[r²SCAN] RhNaF6 (space group R-3) (remark: doubtful): cell volume V (hexagonal axes, 24 atoms) = 328.8 Å³
[r²SCAN] Ni2TiSc (space group Fm-3m): cell volume = 230.9 Å³, number of atoms in the cell = 16
[r²SCAN+D3(BJ)-ATM] Ru6LaDyBC3 (space group P-6m2) (remark: doubtful: the cell isn't fully relaxed): volume of the conventional unit cell (12 atoms) = 153.0 Å³, volume per atom = 12.75 Å³
[HSEsol] Al2Zn3Te6 (space group R3): conventional cell volume (hexagonal axes) = 971.5 Å³, number of formula units Z = 3
[r²SCAN+rVV10] Li3Cs2Br5 (space group C2/m): cell volume = 607.2 Å³, number of formula units Z = 2, volume per atom = 30.36 Å³
[r²SCAN] Ta4Ru5Ag (space group C2/m): unit cell volume (20 atoms) = 313.9 Å³
[DFT-LDA] Ti3Pt2Nb (space group Pmc2_1): unit cell volume (Z = 2) = 187.2 Å³, volume per atom = 15.60 Å³
[r²SCAN] HfBaAs2O8 (space group C2/m): conventional cell volume = 380.1 Å³, number of atoms in the cell = 24, volume per atom = 15.84 Å³
[PET-OMat-S+D3(BJ) (machine-learned potential)] SbSeBr (space group Pnma): unit cell volume (Z = 4) = 339.0 Å³, volume per atom = 28.25 Å³
[r²SCAN] TaYC2 (space group R-3m): volume of the unit cell (hexagonal axes, Z = 3) = 157.8 Å³
[PBE+D3(BJ)] WS2 (space group P6_3/mmc): unit cell volume = 104.4 Å³, number of atoms in the cell = 6
[GGA-PBEsol] CoMnN2 (space group R3m): unit cell volume (hexagonal axes, 12 atoms) = 111.5 Å³
[MACE-MPA-0 (machine-learned potential)] Sn2LaKO6 (space group I-42m): cell volume = 272.9 Å³, number of atoms in the cell = 20
[r²SCAN+D4] Sb2SSe2 (space group C2/m): conventional cell volume = 262.7 Å³, number of atoms in the cell = 10, volume per atom = 26.27 Å³
[r²SCAN+rVV10] La5Li4C2 (space group I4/mmm): cell volume V = 529.1 Å³, number of formula units Z = 2
[PET-MAD-S 1.6 (machine-learned potential)] Au2Nb (space group P6/mmm): conventional cell volume (3 atoms) = 51.77 Å³
[r²SCAN] BONH2 (space group Cc): unit cell volume (20 atoms) = 122.4 Å³
[MACE-MPA-0 (machine-learned potential)] Mg3NiO4 (space group Cmmm): unit cell volume = 154.4 Å³, number of formula units Z = 2
[r²SCAN-L] MgSiCl6 (space group R-3): unit cell volume (hexagonal axes) = 495.4 Å³, number of atoms in the cell = 24
[r²SCAN+D4] CuAsF5 (space group C2/c) (remark: not the ground state): unit cell volume = 370.5 Å³, number of formula units Z = 4, volume per atom = 13.23 Å³
[CHGNet 0.3.0 (machine-learned potential)] Zn3Au2Ni3 (space group P-4m2): unit cell volume = 110.8 Å³, number of atoms in the cell = 8, volume per atom = 13.86 Å³
[r²SCAN] Os2PaBa (space group Fm-3m): cell volume V = 353.4 Å³, number of formula units Z = 4
[r²SCAN+U] CsPuIrO6 (space group C2/m): unit-cell volume = 607.7 Å³, number of formula units Z = 4
[GGA-PBEsol] WZn2GeO6 (space group R3): cell volume V (hexagonal axes, 30 atoms) = 356.0 Å³
[GGA-PBEsol] WY2 (space group I4/mmm): unit-cell volume (Z = 2) = 151.7 Å³
[r²SCAN+rVV10] In7MnAg8Te12Se3I (space group P1): cell volume V (32 atoms) = 1028 Å³, volume per atom = 32.14 Å³
[AM05] BiNaS2 (space group P4/mmm): unit cell volume (4 atoms) = 90.31 Å³, volume per atom = 22.58 Å³
[r²SCAN] Al4Pt5Pd4 (space group I4/m): unit cell volume = 379.3 Å³, number of formula units Z = 2
[r²SCAN] MgPdPt2 (space group P4/mmm): conventional cell volume = 60.68 Å³, number of atoms in the cell = 4, volume per atom = 15.17 Å³
[r²SCAN] GaCoFeTi (space group F-43m): volume of the unit cell = 190.9 Å³, number of formula units Z = 4
[r²SCAN] MgScAu2 (space group Fm-3m): cell volume = 293.8 Å³, number of formula units Z = 4
[r²SCAN] ZnLiNaTe2 (space group P3m1): cell volume V (5 atoms) = 130.9 Å³, volume per atom = 26.18 Å³